Simulation summary

* AlGaPt [#216]: r2SCAN density 9.37 g/cm³, energy above competing phases 8 meV/atom, cohesive energy 4.84 eV/atom, states at Fermi level 0.36 per eV per atom